Computed values

Within PBEsol+U, Sr3Bi2 (space group P-3m1) is found to have a unit cell volume (5 atoms) of 197.1 Å³ and a volume per atom of 39.42 Å³.